DFT results

formula  space group  functional  result
RuBi2  #12  PBEsol+DMFT  electronic specific heat coefficient 4.752 mJ/(mol K²)
VPd6In  P4/mmm  PBEsol+DMFT  electronic specific heat coefficient 31.528 mJ/(mol K²)
Mg3Zr2Ru  P4/mmm  PBEsol+DMFT  electronic specific heat coefficient 15.240 mJ/(mol K²)
LiAcNp2N4  #63  r2SCAN  E_hull 0.0 meV/atom; atomization energy per atom 5.56 eV per atom; electronic DOS g(EF) 0.10 per eV per atom; bare electronic specific heat coefficient γ 1.84 mJ/(mol K²); density 10.64 g/cm^3; formation energy with SOC -1.451 eV per atom